Calculated properties

formula  space group  method  remark  net moment [μB per formula unit]
La4FeSb2S10  Pbcm  revPBE+D3  in its own antiferromagnetic order  0.00
tetragonal Lu4RuTe2  I4/mcm  r2SCAN+rVV10  -  0.00